Formula & Method & Shortest distance across the interface [Å] & Potential step due to the interface dipole [eV] \\
\hline
Pm-3m PrHg(100) on I-4 ZnIn2Se4(100) & r2SCAN+rVV10 & 2.85 & -1.91 \\